Simulation summary

Q: What does DFT-r2SCAN give for BaMgAlGe₂ [I4̄m2, tetragonal]?
A: The mean Bader basin volume (Ba) is 27.2 Å³, the mean Bader basin volume (Mg) is 6.7 Å³, the mean Bader basin volume (Al) is 14.8 Å³ and the mean Bader basin volume (Ge) is 35.6 Å³.

Task: estimate the r²SCAN+rVV10 result for NiIn₂SnTe [P4/mmm, tetragonal].
Answer: colour CIELAB (L*) 83, colour CIELAB (a*) -2, colour CIELAB (b*) 1 and colour CIELAB (C*) 2

Q: What does DFT-r2SCAN give for Li₃CaGa₂ [C2/m, monoclinic]?
A: The energy of formation is -0.32 eV/atom.

Task: estimate the DFT-HSE06 result for the elpasolite Cs₂NaBiF₆(110) surface [Fm3̄m, cubic] (a half layer of F termination above Cs₂NaBiF₂, from the bulk band edges).
Answer: surface ionization energy 7.58 eV